First-principles data

crystal & symmetry & case & functional & energy of carbon adsorption with the revised Perdew–Burke–Ernzerhof (RPBE) functional [eV] \\
\hline
Fe2Zn5 & C2/m & (001) surface & RPBE & 3.02 \\
Mn3Pd7 & C2/m & (510) surface & RPBE & 3.03 \\